DFT results

monoclinic Al2LaBa2As4 (C2/m, monoclinic) by r²SCAN+rVV10 => main component Vzz of the EFG tensor at Ba 1.70 ×10²¹ V/m², EFG asymmetry (Ba) 0.86, magnitude of the Ba quadrupole coupling constant 9.72 MHz, highest NQR transition frequency for Ba 5.43 MHz, main component Vzz of the EFG tensor at La 12.4 ×10²¹ V/m², EFG asymmetry (La) 0.14
hexagonal C (0001)/cubic Fe4N (111) interface by r²SCAN+rVV10 => ideal work of separation 1.08 J m⁻², smallest cross-interface atomic separation 2.06 Å, contact potential across the interface -0.133 eV
tetragonal FeLiP (P4/nmm, tetragonal) by DFT (r2SCAN) => main component Vzz of the EFG tensor at P 1.44 ×10²¹ V/m², EFG asymmetry (P) 0.83
cubic PdIrV6 (Pm-3, cubic) by DFT (r2SCAN) => cell volume per atom 13.5 Å3/atom
Fr2V3O8 (P4bm) by r²SCAN+U => cell volume per atom 19.3 Å3/atom
alpha-cristobalite silica by hybrid DFT (HSE06) => calculated bandgap energy 7.51 eV; vs lab value: SiO2 (phase not stated): band gap = 9.0 eV (indirect)
orthorhombic NiBaO2 (Cmcm, orthorhombic) by r²SCAN+U+rVV10 => density ρ 6.13 g/cc, energy above the lowest-energy combination of other phases 32 meV atom⁻¹
triclinic ordered HfS0.2Se1.8 (P1, triclinic) by r²SCAN+D3(BJ) => cell length a 3.740 Å, lattice parameter b 6.178 Å, cell parameter along the c axis 16.24 Å